compound; space group; theory; result
B1 Cu1 S2; No. 9; r2SCAN; unit-cell volume (Z = 4) 268.8 Å³
Cd1 Ge4 S1 Si4; No. 160; r2SCAN; "unit cell volume (hexagonal axes, Z = 3) 660.0 Å³; volume per atom 22.00 Å³"
CoSn2 (cobalt distannide); No. 140; PBE; conventional cell volume (12 atoms) 223.0 Å³
calcium uranium oxide CaU2O6; No. 71; r2SCAN+U; unit cell volume (18 atoms) 231.8 Å³
PbAl2Te4; P4/nbm; HSEsol; "conventional cell volume 433.9 Å³; number of formula units Z 2"
K3SbCl6; Fm-3m; PBEsol; "unit-cell volume 1351 Å³; number of formula units Z 4"
cesium rubidium gold iodide Cs3Rb3Au4I2; No. 12; rev-vdW-DF2; "cell volume V (24 atoms) 1174 Å³; volume per atom 48.91 Å³"
kesterite-type copper zinc silicon sulfide; -; PBEsol; "conventional cell volume 280.8 Å³; number of atoms in the cell 16"
Br2 O1 Sr2; No. 72; r2SCAN+rVV10; unit cell volume (20 atoms) 537.8 Å³
Ba24In15SbP32; P1; HSEsol; "unit cell volume 2115 Å³; number of atoms in the cell 72"
Ge1 La1 Lu1 N2 O2; No. 156; MACE-MPA-0 (machine-learned potential); "cell volume 116.1 Å³; number of atoms in the cell 7; volume per atom 16.59 Å³"
SrO2 (strontium peroxide); No. 71; r2SCAN; "volume of the conventional unit cell 91.26 Å³; number of atoms in the cell 6"
Mg-Al compound MgAl; No. 166; PBEsol; "unit cell volume (hexagonal axes) 114.7 Å³; number of formula units Z 3"
K2 O3 S1 W1; No. 12; HSE06; "cell volume V 595.8 Å³; number of formula units Z 4; volume per atom 21.28 Å³"
antiperovskite Ti3InN; -; SCAN; "unit-cell volume 72.76 Å³; number of formula units Z 1"
cesium potassium beryllium arsenide Cs2K2BeAs2; No. 166; TM; "volume of the conventional unit cell (hexagonal axes) 795.3 Å³; number of formula units Z 3"